{"compound": "PbCoFeTa", "space_group": "F-43m, No. 216", "method": "PBEsol", "DOS near EF (about ±0.2 eV) [states/eV per atom]": 0.309, "mean Fermi speed [10⁵ m/s]": 3.150, "spin polarisation near the Fermi level [%]": 78.24, "Hill shear modulus [GPa]": 68.28, "Hill Young's modulus EH [GPa]": 183.6, "C11 [GPa]": 263.1}
{"compound": "Ga2Co4Mn2C", "system": "(101) slab, thickness ≈ 8 Å, indices referred to the ordered cell, Ni substituted for the outermost Co", "method": "PBEsol", "DOS near EF (about ±0.2 eV) [states/eV per atom]": 0.492, "spin polarisation near the Fermi level [%]": 4.40, "highest spin moment of any atom [Bohr magnetons]": 2.996}
{"compound": "B19 RhMo", "system": "+2.4% [010] uniaxial strain", "method": "BEEF-vdW", "DOS near EF (about ±0.2 eV) [states/eV per atom]": 0.874, "mean Fermi speed [10⁵ m/s]": 4.612, "stress along the uniaxial loading direction (positive for tension) [GPa]": 8.929}
{"compound": "Ni6TiGe", "space_group": "P4/mmm, No. 123", "method": "BLYP", "DOS near EF (about ±0.2 eV) [states/eV per atom]": 0.435}
{"compound": "HfMoS3Te", "space_group": "P3m1", "system": "at 0.5 GPa", "method": "MS-PBEl", "DOS near EF (about ±0.2 eV) [states/eV per atom]": 0.592}
{"compound": "AlPtCoTi", "space_group": "F-43m, No. 216", "system": "+1.2% [001] uniaxial strain", "method": "PBEsol", "DOS near EF (about ±0.2 eV) [states/eV per atom]": 0.788, "mean Fermi speed [10⁵ m/s]": 2.249, "spin polarisation near the Fermi level [%]": -8.63, "highest spin moment of any atom [Bohr magnetons]": 1.205, "MAE per atom (> 0 for easy axis) [meV/atom]": -0.062, "MCA energy density (+ easy axis, − easy plane) [MJ/m³]": -0.729}
{"compound": "Pd3Sr2Sb4", "space_group": "P-4m2, No. 115", "method": "PBEsol+SOC", "DOS near EF (about ±0.2 eV) [states/eV per atom]": 0.412}
{"compound": "Pd5Ti3", "space_group": "P4/mmm, No. 123", "system": "under an applied pressure of 10 GPa", "method": "HSE06", "DOS near EF (about ±0.2 eV) [states/eV per atom]": 0.448}
{"compound": "PdPtFeV", "space_group": "I-4m2, No. 119", "method": "LDA (VWN)", "remark": "doubtful", "DOS near EF (about ±0.2 eV) [states/eV per atom]": 1.027, "mean Fermi speed [10⁵ m/s]": 2.491, "spin polarisation near the Fermi level [%]": -63.07, "highest spin moment of any atom [Bohr magnetons]": 2.495}
{"compound": "Zn3Ge", "space_group": "P63/mmc, No. 194", "system": "fixed Cu3Ge cell", "method": "AM05", "DOS near EF (about ±0.2 eV) [states/eV per atom]": 0.316}
{"compound": "Ti2WC3", "space_group": "Cm, No. 8", "method": "r2SCAN+SOC", "DOS near EF (about ±0.2 eV) [states/eV per atom]": 0.400}
{"compound": "dizirconium silicide", "space_group": "I4/mcm, No. 140", "system": "under biaxial strain of -0.8% in the (001) plane", "method": "SCAN", "DOS near EF (about ±0.2 eV) [states/eV per atom]": 0.473}
{"compound": "Mo2TiB4", "space_group": "Immm, No. 71", "method": "HSEsol", "DOS near EF (about ±0.2 eV) [states/eV per atom]": 0.274}
{"compound": "TiRuSi2", "space_group": "Pmn21", "method": "rSCAN", "DOS near EF (about ±0.2 eV) [states/eV per atom]": 0.568}
{"compound": "SnAg5", "space_group": "R32, No. 155", "method": "vdW-DF-cx", "DOS near EF (about ±0.2 eV) [states/eV per atom]": 0.271}
{"compound": "ZnMn3Ca4", "space_group": "Pmm2, No. 25", "method": "LDA", "DOS near EF (about ±0.2 eV) [states/eV per atom]": 1.193, "spin polarisation near the Fermi level [%]": -49.13, "highest spin moment of any atom [Bohr magnetons]": 3.772}